With LDA, we obtain for AlGa4NP4 in P1 (remark: doubtful: it includes the strain energy of another functional's geometry) an E$_{mix}$ (ref. Al$_5$NP$_4$ and Ga$_5$NP$_4$, both I-4) of -7.803 meV atom⁻¹.